r²SCAN+rVV10 gives C₁₀H₁₀MnN₄O₁₀ (No. 14) an effective mass of electrons of 6.10 mₑ.
r²SCAN+rVV10 gives CsSrAsBr₆ (No. 149) an effective mass of electrons of 1.80 mₑ.
DFT-r2SCAN predicts that SrB₂C₂ (No. 140) has an effective mass of electrons of 0.82 mₑ.
r²SCAN+D4 gives CsAgI2 (P4/nmm) an effective mass of electrons of 0.41 mₑ.
DFT-PBEsol gives MgBe₄SSe₄ (No. 160) (+1% biaxial strain in the (10-10) plane) an effective mass of electrons of 0.38 mₑ.
r²SCAN+U+rVV10 gives the cobalt iron oxide Co₉FeO₂₀ (No. 2) an effective mass of electrons of 29.00 mₑ.
DFT-PBEsol predicts that the potassium rubidium beryllium antimonide K₃RbBeSb₂ (No. 160) has an effective mass of electrons of 0.25 mₑ.
PBEsol+D3(BJ) gives Mg₂Hg₂Se₃S (No. 6) an effective mass of electrons of 0.08 mₑ.
HSE06+D3(BJ) gives C₂H₂N₄O₁₂ (No. 14) (+1.2% biaxial strain in the (010) plane) an effective mass of electrons of 7.41 mₑ.
r²SCAN+rVV10 gives C16H14BrNO2S2 (P-1) an effective mass of electrons of 7.70 mₑ.
r²SCAN+U gives the strontium vanadium molybdenum oxide Sr₄VMoO₈ (No. 12) an effective mass of electrons of 1.40 mₑ.
DFT-r2SCAN gives Ca₃WO₅Cl₂ (No. 62) an effective mass of electrons of 2.60 mₑ.
r²SCAN+U gives the lithium nickel ruthenium oxide Li₃Ni₂RuO₆ (No. 12) an effective mass of electrons of 1.70 mₑ.
DFT-r2SCAN predicts that LiHfIrGe (F-43m) has an effective mass of electrons of 0.43 mₑ.
DFT-r2SCAN gives tristrontium diphosphide (No. 12) an effective mass of electrons of 0.25 mₑ.
DFT-PBEsol gives dimagnesium titanate (No. 74) an effective mass of electrons of 1.64 mₑ.